{"formula": "BiSbTe3", "sg": "P21/m", "xc": "MACE-MPA-0 (machine-learned potential)", "unit cell volume [Å³]": 370.2, "number of formula units Z": 2, "volume per atom [Å³]": 37.02}
{"formula": "HfTiSi2", "sg": "Pmc21", "xc": "PET-OMat-S (machine-learned potential)", "cell volume [Å³]": 129.1, "number of formula units Z": 2}